formula; symmetry; system; theory; remark; result; experimental value
hexagonal ZnTi4N3; P63/mmc; -; r2SCAN, harmonic; -; "r²SCAN-calculated S_vib at 298 K 148.8 J/(mol K); maximum Γ-point phonon frequency ω_max (r²SCAN, no non-analytic term correction) 594 cm-1; wavenumber of the largest imaginary mode at the r²SCAN level (written as negative, 0 if absent) 0 cm-1; lowest zone-centre optical mode frequency calculated with r2SCAN (negative if imaginary) 54 cm-1; average phonon frequency (r2SCAN) 356 cm-1; phonon zero-point energy computed with the r2SCAN functional 66.2 meV atom⁻¹"; -
orthorhombic BaHf2CuAs4; Cmcm; -; DFT (r2SCAN); -; "E above hull 4 meV atom⁻¹; atomization energy per atom 4.72 eV per atom; N(EF) 0.31 per eV per atom; unenhanced Sommerfeld coefficient γ 5.76 mJ/(mol K²); crystal density 7.80 g/cc; formation energy with SOC -0.956 eV per atom"; -
monoclinic Ba3PtGe3; C2/m; -; DFT (r2SCAN); -; "E above hull 113 meV atom⁻¹; atomization energy per atom 4.08 eV per atom; N(EF) 0.35 per eV per atom; unenhanced Sommerfeld coefficient γ 5.81 mJ/(mol K²); crystal density 6.61 g/cc; formation energy with SOC -0.729 eV per atom"; -
orthorhombic NbNiAs; Pnma; (001) facet, 3.6 Å thick; PBEsol+DMFT; -; coefficient of the T-linear term in the electronic heat capacity 12.606 mJ/(mol K²); -
La2Pt9In; Cmmm; -; DFT (r2SCAN); -; "E above hull 0.0 meV atom⁻¹; atomization energy per atom 5.99 eV per atom; N(EF) 0.51 per eV per atom; unenhanced Sommerfeld coefficient γ 14.4 mJ/(mol K²); crystal density 15.54 g/cc; formation energy with SOC -0.840 eV per atom"; -
orthorhombic Gd2HfO5; Pnma; -; DFT (r2SCAN); -; "isochoric heat capacity CV at T = 50 K 31.2 J/(mol K); isochoric heat capacity CV at T = 100 K 76.0 J/(mol K); isochoric heat capacity CV at T = 200 K 132.8 J/(mol K); isochoric heat capacity CV at T = 298 K 160.0 J/(mol K); isochoric heat capacity CV at T = 600 K 187.2 J/(mol K); isochoric heat capacity CV at T = 1000 K 195.2 J/(mol K)"; -
monoclinic Na4(O2)3; Cc; -; DFT (r2SCAN); -; "E above hull 5 meV atom⁻¹; atomization energy per atom 3.12 eV per atom; N(EF) 0.21 per eV per atom; unenhanced Sommerfeld coefficient γ 5.0 mJ/(mol K²); crystal density 2.65 g/cc"; -
rhombohedral Sr2NiGe; R3m; -; r2SCAN+rVV10; -; "E above hull 90 meV atom⁻¹; atomization energy per atom 3.62 eV per atom; N(EF) 0.83 per eV per atom; unenhanced Sommerfeld coefficient γ 7.84 mJ/(mol K²); crystal density 4.10 g/cc"; -
monoclinic Ga2TiO5; C2/c; -; a learned potential, harmonic, on a structure that the potential relaxed and DFT didn't; -; "MLIP ratio of the top to the bottom of the first phonon gap (1 if gapless) 1; MLIP zero-point energy E_ZPE 72.8 meV atom⁻¹; MLIP vibrational entropy S_vib at 298 K 136.8 J/(mol K)"; -
PrAu3Al7; R-3c; -; DFT (r2SCAN); 4f levels left out; "E above hull 19 meV atom⁻¹; N(EF) 0.18 per eV per atom; unenhanced Sommerfeld coefficient γ 4.6 mJ/(mol K²); crystal density 7.59 g/cc; formation energy with SOC -0.565 eV per atom"; -
rhombohedral Sc3Ni8Ag; R3m; -; r2SCAN, quasi-harmonic to first order, at constant pressure, with the electrons' part, if any; -; Cp(300 K) from r2SCAN 289 J/(mol K); -
Ca2SnO4; P-62m; -; r2SCAN, harmonic; -; "average phonon frequency (r2SCAN) 324 cm-1; phonon zero-point energy computed with the r2SCAN functional 60.3 meV atom⁻¹; r²SCAN-calculated S_vib at 298 K 140.7 J/(mol K)"; Ca2SnO4 (Pbam): standard entropy = 128.3 J/(mol K) (298 K)
LaTiSi; P4/nmm; -; PBEsol+DMFT; -; coefficient of the T-linear term in the electronic heat capacity 12.987 mJ/(mol K²); -
monoclinic PtRh5Te12; C2/m; -; r2SCAN+rVV10; -; "E above hull 57 meV atom⁻¹; atomization energy per atom 4.04 eV per atom; N(EF) 0.45 per eV per atom; unenhanced Sommerfeld coefficient γ 19.1 mJ/(mol K²); crystal density 8.22 g/cc; formation energy with SOC -0.416 eV per atom"; -
hexagonal FePtSi; P63/mmc; constrained to the FeNiSi lattice; PBEsol+DMFT; -; coefficient of the T-linear term in the electronic heat capacity 11.463 mJ/(mol K²); -
Rh7Si; Fm-3m; -; DFT (r2SCAN); -; "E above hull 72 meV atom⁻¹; atomization energy per atom 5.55 eV per atom; N(EF) 0.82 per eV per atom; unenhanced Sommerfeld coefficient γ 15.52 mJ/(mol K²); crystal density 11.5 g/cc"; -
hexagonal Sc3NiGa2Al3; P-62m; -; DFT (r2SCAN); -; "E above hull 0.0 meV atom⁻¹; atomization energy per atom 4.43 eV per atom; N(EF) 0.29 per eV per atom; unenhanced Sommerfeld coefficient γ 6.03 mJ/(mol K²); crystal density 4.49 g/cc"; -
orthorhombic Sc2Zn3In; Fmmm; -; DFT (r2SCAN); -; "E above hull 24 meV atom⁻¹; atomization energy per atom 2.90 eV per atom; N(EF) 0.50 per eV per atom; unenhanced Sommerfeld coefficient γ 7.02 mJ/(mol K²); crystal density 6.00 g/cc"; -
orthorhombic FeNi2P; Pnma; -; DFT (r2SCAN); -; "E above hull 55 meV atom⁻¹; atomization energy per atom 4.68 eV per atom; N(EF) 0.41 per eV per atom; unenhanced Sommerfeld coefficient γ 3.88 mJ/(mol K²); crystal density 7.51 g/cc"; -
orthorhombic In10RhS10; Pbam; -; r2SCAN+rVV10; -; "E above hull 66 meV atom⁻¹; atomization energy per atom 3.64 eV per atom; N(EF) 0.04 per eV per atom; unenhanced Sommerfeld coefficient γ 1.9 mJ/(mol K²); crystal density 5.11 g/cc"; -
orthorhombic LuIrSi; Pnma; -; DFT (r2SCAN); -; "E above hull 0.0 meV atom⁻¹; atomization energy per atom 6.56 eV per atom; N(EF) 0.28 per eV per atom; unenhanced Sommerfeld coefficient γ 2.01 mJ/(mol K²); crystal density 12.87 g/cc; formation energy with SOC -1.182 eV per atom"; -
triclinic U3O8(OH)2; P-1; -; DFT (r2SCAN); -; "isochoric heat capacity CV at T = 50 K 57 J/(mol K); isochoric heat capacity CV at T = 100 K 134 J/(mol K); isochoric heat capacity CV at T = 200 K 225 J/(mol K); isochoric heat capacity CV at T = 298 K 273 J/(mol K); isochoric heat capacity CV at T = 600 K 328 J/(mol K); isochoric heat capacity CV at T = 1000 K 350 J/(mol K)"; -
tetragonal Zr4Hf3TiGe4; I-42m; -; PBEsol+DMFT; -; coefficient of the T-linear term in the electronic heat capacity 21.04 mJ/(mol K²); -
hcp cobalt metal (Co); P63/mmc; shear strain of +4.5% between the [1-100] and [0001] directions; PBEsol+DMFT; -; coefficient of the T-linear term in the electronic heat capacity 12.79 mJ/(mol K²); unstrained Co (P63/mmc): Sommerfeld coefficient = 4.5 mJ/(mol K²)